We ran HISS on orthorhombic V2ZrN (space group Cmmm) and found that its volume of the conventional unit cell is 104.4 Å³, its number of formula units Z is 2 and its volume per atom is 13.05 Å³.

We ran GGA-PBEsol on orthorhombic HfZrGe2O8 (space group C222) and found that its unit cell volume is 295.4 Å³ and its number of formula units Z is 2.